[PBEsol] Sr2NiPt3Si4 [P-4m2]: cell volume V = 175.3 Å³, number of formula units Z = 1
[r2SCAN+rVV10] K2Pb2O3 [#199]: unit-cell volume (Z = 4) = 581.6 Å³
[PET-MAD-S 1.6 (machine-learned potential)] Na2WS4 [#227]: unit cell volume (56 atoms) = 1353 Å³
[r2SCAN] BaNiGe3 [I4mm]: conventional cell volume (Z = 2) = 202.7 Å³, volume per atom = 20.27 Å³
[LDA] Ta4NiC [#124]: conventional cell volume (12 atoms) = 163.4 Å³
[CHGNet 0.3.0 (machine-learned potential)] α-Ge3N4: volume of the conventional unit cell (Z = 4) = 356.7 Å³, volume per atom = 12.74 Å³
[r2SCAN+rVV10] Sr2TbPaP4 [#10]: unit cell volume = 205.4 Å³, number of atoms in the cell = 8
[r2SCAN+D3(BJ)] AcSbOSe2 [P4/nmm]: cell volume (10 atoms) = 250.1 Å³